Cd5Hg3S8 (P3m1) by PET-MAD-S 1.6+D3(BJ) (machine-learned potential) (remark: without LO-TO splitting) → highest-frequency Γ mode without LO–TO splitting 302 1/cm
AsCu4 (I4/m) by hybrid DFT (HSE06) (remark: without LO-TO splitting) → highest-frequency Γ mode without LO–TO splitting 193 1/cm
Al6Ga2Rh (P-62m) by DFT (PBEsol) (remark: without LO-TO splitting) → highest-frequency Γ mode without LO–TO splitting 309 1/cm
Cd2HgTe3 (Cmc21) by DFT (PBEsol) (remark: without LO-TO splitting) → highest-frequency Γ mode without LO–TO splitting 152 1/cm